Task: estimate the r²SCAN result for NaLuGeO4 in Pnma (remark: without LO-TO splitting).
Answer: highest-frequency Γ mode without LO–TO splitting 845 cm-1

Task: estimate the PET-MAD-S 1.6 (machine-learned potential) result for aluminum tin telluride (Al2SnTe) in I-42d (remark: without LO-TO splitting).
Answer: highest-frequency Γ mode without LO–TO splitting 333 cm-1